Crystal & Space group & Theory & Result \\
\hline
hexagonal HfTaAl & No. 194 & BEEF-vdW & unit cell volume (Z = 2) 110.6 Å³ \\
rhombohedral Nb$_2$AlC & No. 166 & PBEsol & volume of the conventional unit cell (hexagonal axes) 174.8 Å³; number of atoms in the cell 12 \\
hexagonal YAu$_2$Zn$_3$ & No. 191 & r²SCAN & volume of the conventional unit cell 107.3 Å³; number of formula units Z 1 \\
tetragonal MgVRh$_2$ & No. 123 & TM & unit cell volume (4 atoms) 56.69 Å³; volume per atom 14.17 Å³ \\
rhombohedral MgFe$_3$C & No. 166 & r²SCAN & unit-cell volume (hexagonal axes, 15 atoms) 178.2 Å³; volume per atom 11.88 Å³ \\
trigonal K$_2$AlF$_6$ & No. 164 & PET-MAD-S 1.6 (machine-learned potential) & volume of the conventional unit cell 123.0 Å³; number of formula units Z 1; volume per atom 13.67 Å³ \\
cubic Ba$_2$RhNbO$_6$ & No. 225 & HSE06 & unit-cell volume 524.1 Å³; number of atoms in the cell 40; volume per atom 13.10 Å³ \\
tetragonal Be$_2$CuGaSe$_4$ & No. 121 & PBEsol & conventional cell volume 305.2 Å³; number of atoms in the cell 16 \\